Computed values

Task: estimate the r²SCAN result for trigonal MgMn2As2 (space group #164).
Answer: magnetic moment 0.00 μB per formula unit

Task: estimate the r2SCAN+U result for rhombohedral ScInF6 (space group #148).
Answer: magnetic moment 0.00 μB per formula unit

Q: What does rev-vdW-DF2 give for AlSiTe3 (space group R-3)?
A: The magnetic moment is 0.00 μB per formula unit.

Q: What does r²SCAN give for monoclinic LiMnI4 (space group #10)?
A: The net magnetic moment is 4.00 μB per formula unit.

Q: What does r²SCAN give for VCrIr6 (space group P4/mmm) (remark: another spin order may be lower)?
A: The net magnetic moment is 1.70 μB per formula unit.

Task: estimate the r2SCANh result for Ruddlesden–Popper Ba3Sn2O7.
Answer: net moment 0.00 μB per formula unit

Q: What does HSEsol give for tetragonal Cs3Sn2Br7 (space group #139)?
A: The magnetic moment per formula unit is 0.00 μB.

Q: What does r²SCAN give for tetragonal CsOs12Si10As2 (space group #123)?
A: The total spin moment per formula unit is 0.00 μB.

Task: estimate the GGA-PBE result for pyrochlore iridate Nd2Ir2O7 (remark: other calculations of this phase find no net moment).
Answer: total spin moment 6.00 μB per formula unit

Q: What does r²SCAN give for tetragonal YThFe2B2 (space group #99)?
A: The total magnetic moment is 3.05 μB per formula unit.

Task: estimate the r²SCAN result for tetragonal Sr2Cu3O4I2 (space group #139).
Answer: total magnetic moment per formula unit 1.00 μB

Task: estimate the HSE result for Li2EuGeS4 (space group I-42m) (remark: in its own antiferromagnetic order).
Answer: total magnetic moment 0.00 μB per formula unit

Q: What does r2SCAN+rVV10 give for ZnIn2Te4 (space group P2/m)?
A: The magnetic moment per formula unit is 0.00 μB.

Q: What does r2SCAN+rVV10 give for tetragonal Rb2TlNbCl6 (space group #87)?
A: The total magnetic moment per formula unit is 0.00 μB.

Task: estimate the r2SCAN+rVV10 result for tetragonal La8GeSb5 (space group #82).
Answer: net magnetic moment 0.00 μB/formula unit

Q: What does r2SCAN+U give for orthorhombic Ni2PaTeO8 (space group #65)?
A: The magnetic moment is 3.02 μB/formula unit.